DFT results

A nearest-neighbor Sc_{Hf}–Li_{i} pair in monoclinic hafnium(IV) oxide was studied in PBE0 (remark: some electrons of Sc_Hf–Li_i(-1) may be the host's own), where its transition level ε(−1/0) measured from the VBM equals 6.06 eV.